Computed values

* TiAu4 (I4/mmm): GGA-PBEsol ΔH<sub>f</sub> -0.10 eV/atom